DFT results

We ran DFT (r2SCAN) on rhombohedral K$_{2}$Pd$_{3}$Ag in R$\bar{3}$m and found that its ratio of absorption cross-section to particle volume for a small sphere suspended in water at wavelengths of 400 to 700 nm is 25 μm²/μm³ and its ratio of absorption cross-section to particle volume for a small sphere suspended in water at wavelengths of 700 to 1350 nm is 5.6 μm²/μm³. When alluaudite-type NaCo3H2P3O12 is calculated with r2SCAN+U, the bandgap pressure coefficient α$_{P}$ is 10.4 meV/GPa, the calculated volume deformation potential of the band gap a$_{V}$ is -1.17 eV, the calculated hydrostatic deformation potential of the lowest direct gap (dE/d ln V) is -0.98 eV, the volume dependence of the magnetic moment, ∂ln m/∂ln V is 0.01 and the bulk modulus (K) is 113 GPa. When W(110) on CaTiO3(001) (orthorhombic perovskite structure) is calculated with r2SCAN+rVV10 (remark: this method failed a lab check: a work of adhesion's change between two substrates), the work of separation is 1.97 J/m^2, the W$_{ad}$ (capped at 2γ_metal) is 1.97 J/m^2 and the wetting angle is 120 deg. When monoclinic Pt$_{5}$Si$_{2}$ in C2/c is calculated with DFT (r2SCAN), the calculated density is 16.15 g/cm3, the ⟨d$_{NN}$⟩ is 2.402 angstrom, the a-axis lattice constant is 13.38 angstrom, the cell length b is 6.071 angstrom, the unit-cell edge length c is 5.390 angstrom and the angle β between the conventional lattice vectors a and c is 104.4 deg. We ran r2SCAN+U on rhombohedral Cs$_{2}$NiFeO$_{4}$ in R$\bar{3}$ and found that its maximum magnetic moment on an individual atom is 3.62 Bohr magnetons, its volume magnetization μ$_{0M}$ is 0.00 T and its energetic preference for ferromagnetism over the lowest-lying alternative ordering is -400 meV per magnetic atom. When monoclinic VSbSe in C2/m is calculated with r2SCAN+rVV10, the electric field gradient (EFG) V$_{zz}$ at vanadium nuclei is 2.37 ×10²¹ V/m², the EFG asymmetry parameter η at the V site is 0.83, the unsigned quadrupole coupling constant (QCC) of V is 2.98 MHz, the highest nuclear quadrupole resonance frequency of vanadium is 0.593 MHz, the electric field gradient (EFG) V$_{zz}$ at antimony nuclei is -35.7 ×10²¹ V/m² and the EFG asymmetry parameter η at the Sb site is 0.12. When a cadmium-for-indium substitution (Cd$_{\mathrm{In}}$) (4-fold site) in tetragonal Au$_{2}$CuIn$_{2}$Sn in P$\bar{4}$m2 (on 1 of 8 sublattice sites) is calculated with DFT (r2SCAN), the a-axis lattice constant is 4.560 angstrom, the unit-cell edge length c is 6.351 angstrom, the average bond length at the dopant site (4 nearest neighbors) is 2.750 angstrom and the volume change per atom is -0.076 %. We ran DFT (r2SCAN) on orthorhombic CsLaGe in Pnma and found that its volume is 36.7 A^3/atom. We ran DFT (r2SCAN) on orthorhombic Ba$_{3}$MgGe$_{2}$ in Ibam and found that its shortest Mg–Ge bond length is 2.91 angstrom and its shortest Ba–Ge bond length is 3.29 angstrom. When tetragonal BaAu$_{4}$Ge$_{3}$ in P4/mmm is calculated with DFT (r2SCAN), the electronic density of states N(E$_{F}$) with SO coupling is 0.41 per eV per atom. When hexagonal TaAu$_{2}$ in P6/mmm is calculated with hybrid DFT (HSE06) (remark: without LO-TO splitting), the highest optical phonon frequency at Γ is 174 1/cm. When rhombohedral Fe$_{6}$CoGe in R$\bar{3}$m is calculated with Meep, on r2SCAN, the wire-grid polarizer extinction ratio at 365 nm is 31.2 dB. When orthorhombic La$_{3}$Pd$_{4}$Ge$_{4}$ in Immm is calculated with DFT (r2SCAN), the average self-force constant of La is 74 N/m, the average self-force constant of Pd is 89 N/m and the average self-force constant of Ge is 117 N/m. When tetragonal Ru$_{2}$AuZn$_{9}$ in P4/mmm is calculated with DFT (r2SCAN), the reflectivity at 450 nm is 50 %, the reflectivity at 550 nm is 56 %, the reflectivity at 633 nm is 62 % and the reflectivity at 650 nm is 63 %. When tetragonal ZrNiGe$_{4}$ in P4/mmm (under biaxial strain of -1% in the (001) plane) is calculated with MACE-MPA-0 (machine-learned potential) (remark: doubtful: it relaxed to a cell whose proportions differ from the given one's by over 8%), the volume is 18.5 A^3/atom. When cubic ordered Hf$_{0.75}$Zr$_{0.25}$C in Pm$\bar{3}$m (gap: HSE06, wavelength: 248, period: 100, width: 30, height: 150) is calculated with Meep, on PBEsol, the wire-grid polarizer extinction ratio at 248 nm is 38.0 dB and the transmittance of the wire-grid polariser at a wavelength of 248 nm is 43 %.